{"compound": "Hg2BeTe3", "space_group": "Cmc21, No. 36", "method": "PBEsol", "ΔH_f [eV atom⁻¹]": -0.19}
{"compound": "CsCl-type MgLa", "method": "r2SCAN+rVV10", "ΔH_f [eV atom⁻¹]": -0.12, "measured": "formation enthalpy = -24.3 kJ/mol (β-brass type, 292 K)"}
{"compound": "IrTi6Te2", "space_group": "P-62m, No. 189", "method": "r²SCAN", "ΔH_f [eV atom⁻¹]": -0.59}
{"compound": "CoSr2AsO6", "space_group": "I4/m, No. 87", "method": "PBEsol", "remark": "not the ground state", "ΔH_f [eV atom⁻¹]": -1.95}